* CsHoSe2 [No. 166]: hybrid DFT (HSE06) electron effective mass 0.43 m_e
* PtBa3O4 [No. 139]: optB88-vdW (remark: without LO-TO splitting) highest zone-center phonon 602 cm-1
* Sn3Se [No. 25]: PBEsol+D3(BJ)+SOC density of states within about 0.4 eV of the Fermi level 0.446 states/eV per atom
* Sc3AsTe2 [No. 12]: DFT (r2SCAN) bulk modulus 72 GPa
* BeZn3TeS3 [Ima2]: r2SCAN0 theoretical band gap 2.85 eV
* VTa2Li3O6 [No. 63]: DFT (r2SCAN) bulk modulus 172 GPa
* Al7AgSr2 [No. 99]: DFT (r2SCAN) permittivity at 633 nm (ε1) -1.5, permittivity at 633 nm (ε2) 30
* Al3Ni2La5(100) [No. 63], terminated by La over Al: DFT (r2SCAN) tensile surface stress averaged over directions 0.6 N/m
* FePa2Th [No. 63]: DFT (r2SCAN) formation energy -0.02 eV/atom
* spinel CdFe2O4 [Fd-3m]: r2SCAN+U+rVV10 magnetic moment 0.00 μB/atom
* Mg2GeSiN4 [No. 31], silicon monovacancy (V_Si): r2SCAN with HSE06 band edges (remark: further charges may be stable) unpaired electrons (charge -3) 1, unpaired electrons (charge -4) 0.00
* ULa2Ba3As6 [No. 12]: hybrid DFT (HSE06) theoretical least direct gap 1.10 eV, theoretical band gap with spin-orbit coupling 0.98 eV, theoretical least direct gap with spin-orbit coupling 1.09 eV
* Pb4Sn3Se2Te5 [Cm], neutral Sn vacancy (site 3 of 3), 42-atom cell, from the pure elements: DFT (LDA) (remark: doubtful) formation energy 1.08 eV
* YSc5O9 [No. 157]: r2SCAN0 volume 11.3 Å³/atom
* cubic gallium monoarsenide, defect pair of silicon at the arsenic position and silicon at the gallium position (Si_As–Si_Ga): hybrid DFT (HSE06) net spin moment (charge 0) 0 μB
* AmP (americium monophosphide) [No. 166]: DFT (LDA) (remark: not the ground state) theoretical band gap 0.00 eV
* PtNi2Ge [No. 63]: DFT (r2SCAN) colour CIELAB (L*) 79, colour CIELAB (a*) 2, colour CIELAB (b*) 7, colour CIELAB (C*) 7
* AlZnNaF6 [No. 163]: DFT (r2SCAN) quadrupole coupling size (Zn) 7.94 MHz, highest NQR line (Zn) 2.38 MHz, field gradient Vzz (Al) 0.29 ×10²¹ V/m², field gradient's asymmetry (Al) 0.00, quadrupole coupling size (Al) 1.02 MHz, highest NQR line (Al) 0.305 MHz
* Sc2ZrAlC [P4/mmm]: DFT (PBEsol) lowest optical phonon at the zone centre (negative if imaginary) 191.3 cm⁻¹, resistivity from phonons at 300 K (in the basal plane) 29.32 μΩ cm, resistivity from phonons at 300 K (along c) 20.51 μΩ cm, electron-phonon coupling constant λ 0.208, electrons' mean free path at 300 K 8.461 nm
* SnAg6Ba12 [No. 204]: DFT (r2SCAN) nearest neighbours (Ag–Ag) 2.84 Å, nearest neighbours (Ba–Ag) 3.32 Å, nearest neighbours (Ba–Sn) 4.06 Å
* ZnC4H4S4 [No. 5]: DFT (PBEsol) formation energy -0.07 eV/atom
* Sn4ZnAu3La2 [No. 115]: DFT (r2SCAN) mean Bader basin volume (La) 24.4 Å³, mean Bader basin volume (Au) 26.7 Å³, mean Bader basin volume (Zn) 17.4 Å³, mean Bader basin volume (Sn) 23.7 Å³
* MoO3 (molybdic anhydride) [No. 33]: DFT (r2SCAN) electron Frohlich coupling 1.82, electron polaron binding 136 meV, mean longitudinal polar phonon 75 meV
* GaIn2P3(100) [No. 119]: DFT (r2SCAN) surface energy 0.75 J/m2